At the WC level, BaCaHf2O6 (space group Fm-3m) shows a unit cell volume of 558.7 Å³, a number of atoms in the cell of 40 and a volume per atom of 13.97 Å³. At the r2SCAN+D4 level, hexagonal Cs3AgO (space group P63/mmc) shows a unit cell volume (10 atoms) of 397.6 Å³ and a volume per atom of 39.76 Å³. At the r²SCAN level, L21-TiNi2Al shows a unit cell volume of 199.9 Å³ and a number of atoms in the cell of 16. According to r²SCAN, TiBN2 (space group Amm2) has a unit cell volume of 1174 Å³ and a number of formula units Z of 30. At the DFT-LDA level, orthorhombic MnCoPtNi (space group Pmmm) (remark: doubtful) shows a unit cell volume of 46.00 Å³, a number of formula units Z of 1 and a volume per atom of 11.50 Å³. At the PET-OMAD-S (machine-learned potential) level, triclinic ZrVMo2N4 (space group P-1) shows a unit cell volume (16 atoms) of 160.5 Å³ and a volume per atom of 10.03 Å³. According to r²SCAN, monoclinic SiGe3O8 (space group C2) has a unit cell volume of 348.5 Å³ and a number of formula units Z of 2. At the GGA-PBE level, orthorhombic CaCoHg (space group Pmc21) shows a unit cell volume (Z = 4) of 284.2 Å³.